crystal; space group; functional; field gradient Vzz (V) [×10²¹ V/m²]; field gradient's asymmetry (V); quadrupole coupling size (V) [MHz]; highest NQR line (V) [MHz]; field gradient Vzz (Ni) [×10²¹ V/m²]; field gradient's asymmetry (Ni)
V-Ni-Pd compound VNiPd6; P4/mmm; r2SCAN meta-GGA; -1.68; 0.00; 2.12; 0.453; 10.8; 0.00